We ran QSGW with the vertex on hexagonal-diamond germanium and found that its E_g (QSGW with vertex corrections) is 0.53 eV and its vertex-corrected QSGW direct band gap is 0.53 eV.